Computed values

Q: What does r2SCAN+U give for BiNiCrO₅ in P1̄, no. 2?
A: The Pugh ratio (K/G) is 1.80, the speed of sound (longitudinal) is 4.36 km s⁻¹, the v_t is 2.47 km s⁻¹, the average elastic wave velocity v_m is 2.74 km s⁻¹, the Debye temperature θ_D is 347 K and the minimum lattice contribution to the thermal conductivity is 0.93 W/m-K.

Task: estimate the r²SCAN result for YScZn in P4/nmm, no. 129 (remark: metallic, and in good metals electrons carry most of the heat).
Answer: Pugh ratio (K/G) 1.99, speed of sound (longitudinal) 4.68 km s⁻¹, v_t 2.57 km s⁻¹, average elastic wave velocity v_m 2.86 km s⁻¹, Debye temperature θ_D 296 K and minimum lattice contribution to the thermal conductivity 0.66 W/m-K

Task: estimate the r2SCAN+rVV10 result for EuSnP in P4/nmm, no. 129 (remark: metallic, and in good metals electrons carry most of the heat).
Answer: Pugh ratio (K/G) 1.50, speed of sound (longitudinal) 3.98 km s⁻¹, v_t 2.36 km s⁻¹, average elastic wave velocity v_m 2.62 km s⁻¹, Debye temperature θ_D 263 K and minimum lattice contribution to the thermal conductivity 0.55 W/m-K

Task: estimate the r²SCAN result for B2 TmMg (remark: metallic, and in good metals electrons carry most of the heat).
Answer: Pugh ratio (K/G) 1.69, speed of sound (longitudinal) 3.70 km s⁻¹, v_t 2.13 km s⁻¹, average elastic wave velocity v_m 2.37 km s⁻¹, Debye temperature θ_D 237 K and minimum lattice contribution to the thermal conductivity 0.50 W/m-K

Task: estimate the r2SCAN+rVV10 result for K₃Sr₂US₆ in C2/m, no. 12.
Answer: Pugh ratio (K/G) 1.63, speed of sound (longitudinal) 4.40 km s⁻¹, v_t 2.56 km s⁻¹, average elastic wave velocity v_m 2.84 km s⁻¹, Debye temperature θ_D 279 K and minimum lattice contribution to the thermal conductivity 0.58 W/m-K

Task: estimate the r²SCAN result for CaMg5In6 in Immm (remark: metallic, and in good metals electrons carry most of the heat).
Answer: Pugh ratio (K/G) 2.21, speed of sound (longitudinal) 3.78 km s⁻¹, v_t 2.01 km s⁻¹, average elastic wave velocity v_m 2.24 km s⁻¹, Debye temperature θ_D 233 K and minimum lattice contribution to the thermal conductivity 0.53 W/m-K

Q: What does r²SCAN give for Fe₂Pd₃Au in P4/mmm, no. 123 (remark: metallic, and in good metals electrons carry most of the heat)?
A: The Pugh ratio (K/G) is 3.53, the speed of sound (longitudinal) is 4.45 km s⁻¹, the v_t is 2.02 km s⁻¹, the average elastic wave velocity v_m is 2.28 km s⁻¹, the Debye temperature θ_D is 278 K and the minimum lattice contribution to the thermal conductivity is 0.79 W/m-K.

Q: What does r²SCAN give for Ti3Si4 in Cmcm (remark: metallic, and in good metals electrons carry most of the heat)?
A: The Pugh ratio (K/G) is 1.67, the speed of sound (longitudinal) is 7.84 km s⁻¹, the v_t is 4.52 km s⁻¹, the average elastic wave velocity v_m is 5.02 km s⁻¹, the Debye temperature θ_D is 611 K and the minimum lattice contribution to the thermal conductivity is 1.6 W/m-K.